At the HSE06 level, BaNi3(P2O7)2 [P2_1/c, no. 14] shows a computed E_g (direct) of 5.38 eV.
According to HSE06, CaPbAlTaO6 [R3, no. 146] has a computed E_g (direct) of 4.74 eV and a computed energy gap including spin-orbit interaction of 4.18 eV.
According to r2SCAN+U+rVV10, TlMnTiCl6 [Cc] has a computed E_g (direct) of 1.66 eV and a computed energy gap including spin-orbit interaction of 1.65 eV.
At the HSE06 level, CaGa2S4 [Fddd, no. 70] shows a computed E_g (direct) of 3.97 eV and a computed energy gap including spin-orbit interaction of 3.94 eV. As measured, CaGa2S4 (Fddd) has a band gap of 4.2 eV (orthorhombic).
At the HSE06 level, MgHfN2 [I4_1/amd, no. 141] shows a computed E_g (direct) of 1.79 eV, a computed energy gap including spin-orbit interaction of 1.73 eV, a density of 8.59 g/cc and a decomposition energy ΔE_d (compound minus competing phases) of -148 meV per atom.
According to HSE06, KNa2YSi6O15 [Imma] has a computed E_g (direct) of 6.86 eV and a computed energy gap including spin-orbit interaction of 6.71 eV.
At the HSE06 level, Ba5Si2N6 [C2/c, no. 15] shows a computed E_g (direct) of 1.99 eV and a computed energy gap including spin-orbit interaction of 1.99 eV.
At the r2SCAN+U level, MnFe2IrO6 [Pna21] shows a computed E_g (direct) of 0.33 eV.